Calculated properties

formula  symmetry  system  theory  remark  result
promethium gold oxide (Pm<sub>3</sub>AuO<sub>6</sub>)  P-1  -  r2SCAN  -  formation energy -2.89 eV/atom
lanthanum yttrium oxide (LaY<sub>15</sub>O<sub>24</sub>)  C2  -  r2SCAN  -  V/N 15.1 A^3/atom
BeCaAsH  P3m1  -  RPA@r2SCAN  -  formation energy -0.82 eV/atom
ScTiCoRu intermetallic  F-43m  -  r2SCAN  -  scandium 3d density of states at the Fermi energy per eV per scandium atom 0.18; titanium 3d density of states at the Fermi energy per eV per titanium atom 0.38; cobalt 3d density of states at the Fermi energy per eV per cobalt atom 0.19; ruthenium 4d density of states at the Fermi energy per eV per ruthenium atom 0.19
ordered AgSn<sub>0.5</sub>Ge<sub>0.5</sub>S<sub>2</sub>  Pmn2<sub>1</sub>  -  r2SCAN  -  ε<sub>s</sub> 15.4
TmCu3I3Cl3  P31m  -  r2SCAN  -  V/N 29.6 A^3/atom
Sr<sub>2</sub>Cu<sub>3</sub> intermetallic  Cmcm  -  r2SCAN  -  optical reflectivity R at 450 nm 48 %; optical reflectivity R at 550 nm 57 %; optical reflectivity R at 633 nm 57 %; optical reflectivity R at 650 nm 57 %
potassium zinc oxide (K<sub>2</sub>Zn<sub>2</sub>O<sub>3</sub>)  P2<sub>1</sub>/c  -  r2SCAN  -  shortest Zn–O distance 1.93 Å; shortest K–O distance 2.59 Å
Bi<sub>2</sub>Sr<sub>2</sub>O<sub>2</sub>Se<sub>3</sub>  C2/m  substitutional nitrogen on the oxygen site  r2SCAN with HSE06 band edges  -  unpaired-spin count for q = +3 2; unpaired-spin count for q = 0 1; unpaired-spin count for q = -1 0.00
BaAu<sub>5</sub>Zn intermetallic  I-4m2  -  PBEsol  -  reflectivity R(λ = 589 nm) 66.45 %; n at 589 nm 2.238; extinction coefficient k at 589 nm 4.025; extinction coefficient k at 193 nm 1.544
CsICl<sub>6</sub>  R-3m  (11-20) facet, 20.0 Å film  mBEEF  -  surface ionization potential 7.78 eV
amorphous Mo49Si29Al22  -  -  r2SCAN  a learned potential made the glass; not converged  thermopower at room temperature 0.1 μV K⁻¹
C<sub>3</sub>H<sub>10</sub>I<sub>3</sub>NO<sub>3</sub>Pb  C2  -  r2SCAN+rVV10  -  bulk modulus B<sub>0</sub> 15 GPa
ordered Cd<sub>0.2</sub>Hg<sub>0.2</sub>Zn<sub>0.6</sub>Te  R3m  -  PBEsol  -  Debye temperature Θ<sub>D</sub> from the average sound velocity 184.7 K
Fm-3m Co(111) on R3m MoS2(0001)  -  -  r2SCAN+rVV10  this method failed a lab check: work of separation  interfacial work of separation 1.16 J m⁻²
CoF2  Fm-3m  -  r2SCAN+U  -  calculated smallest direct band-gap energy E<sub>g</sub>,dir 4.82 eV
Pt<sub>2</sub>AuZn<sub>5</sub> intermetallic  I4/mmm  -  r2SCAN  -  imaginary part of the interband dielectric function at 3 eV 7.5; imaginary part of the interband dielectric function at 5 eV 5.9
silver copper tantalum selenide (AgCu<sub>2</sub>TaSe<sub>4</sub>)  P-42m  (001) facet, terminated by half a layer of Ag over 2 Se  r2SCAN+rVV10  -  surface formation energy 0.50 J m⁻²
Y<sub>4</sub>GeS<sub>3</sub>  I4/mmm  -  r2SCAN  -  C<sub>abs</sub>/V of a small sphere in water (400–700 nm) 19 μm²/μm³; C<sub>abs</sub>/V of a small sphere in water (700–1350 nm) 20 μm²/μm³
C<sub>10</sub>H<sub>18</sub>CaO<sub>5</sub>  P-1  hole transport  r2SCAN + SOC  The holes are so heavy that they may hop rather than move in bands, which the calculation assumes  Seebeck coefficient (1e+18 cm⁻³ doping, 600 K) 873 μV K⁻¹; Seebeck coefficient (1e+19 cm⁻³ doping, 600 K) 674 μV K⁻¹; Seebeck coefficient (1e+20 cm⁻³ doping, 600 K) 476 μV K⁻¹; Seebeck coefficient (1e+21 cm⁻³ doping, 600 K) 275 μV K⁻¹
1L-WTeSe/1L-PdSe<sub>2</sub>  -  -  r2SCAN+rVV10 with HSE06 band edges  this method failed a lab check: barrier for holes  valence-band edge of PdSe<sub>2</sub> above that of WTeSe -0.516 eV
titanium hafnium molybdenum carbide (Ti<sub>2</sub>Hf<sub>2</sub>MoC<sub>5</sub>)  R-3m  -  vdW-DF3-opt1  -  density of states N(E) averaged over approximately E<sub>F</sub> ± 0.4 eV 0.253 states/eV per atom
Y<sub>8</sub>Ge<sub>3</sub>Te<sub>4</sub>S  R-3m  -  r2SCAN+rVV10  -  N(E<sub>F</sub>) 0.27 per eV per atom
MgZr<sub>2</sub>Ga<sub>2</sub> intermetallic  P4/mbm  -  r2SCAN  -  average QTAIM atomic volume of Mg 7.1 Å³; average QTAIM atomic volume of Zr 18.3 Å³; average QTAIM atomic volume of Ga 26.4 Å³
Ag<sub>2</sub>SrSiSe<sub>2</sub>S<sub>2</sub>  C2  (100) facet, terminated by Ag over SeS, from the bulk band edges  HSE06  -  surface electron affinity 3.56 eV
ordered Hf<sub>0.5</sub>Zr<sub>0.5</sub>O<sub>2</sub>  Cmmm  -  r2SCAN  -  Hill shear modulus 105.3 GPa; Hill-averaged Young's modulus 273.2 GPa; Poisson's ratio (Hill) 0.297; aggregate compressional wave velocity V<sub>P</sub> 7.064 km/s; polycrystalline shear wave velocity 3.796 km/s
cerium ruthenium rhodium phosphide (Ce<sub>2</sub>RuRh<sub>3</sub>P<sub>4</sub>)  P-4m2  -  r2SCAN  -  resistivity × MFP, worst axis 29.3 ×10⁻¹⁶ Ω m²
P-3m1 Rb2PtC2(10-10) on P-3m1 BaMg2P2(0001)  -  -  r2SCAN+rVV10 with HSE06 band edges  -  valence-band edge of Rb<sub>2</sub>PtC<sub>2</sub> above that of BaMg<sub>2</sub>P<sub>2</sub> 0.92 eV; conduction-band edge of Rb<sub>2</sub>PtC<sub>2</sub> above that of BaMg<sub>2</sub>P<sub>2</sub> 0.66 eV
Pnna SnWO4(010) on P41212 SiO2(101)  -  -  r2SCAN+rVV10 with HSE06 band edges  -  valence-band edge of SnWO<sub>4</sub> above that of SiO<sub>2</sub> 3.22 eV; conduction-band edge of SnWO<sub>4</sub> above that of SiO<sub>2</sub> -2.56 eV
1T-ZrS2  P-3m1  -  PBE0  the highest of several in any direction  wavenumber of the LO mode at the zone centre 359 1/cm
CoPt3Ni4  Cm  -  r2SCAN  -  density of states N(E) averaged over approximately E<sub>F</sub> ± 0.4 eV 0.966 states/eV per atom; spin polarization around the Fermi energy -68.91 %; maximum site-projected spin moment 2.144 μ_B
MgZn2-type Ag<sub>2</sub>K  -  (10-10) facet, 14.9 Å film  r2SCAN+D3(BJ)-ATM  -  density of states N(E) averaged over approximately E<sub>F</sub> ± 0.2 eV 0.299 states/eV per atom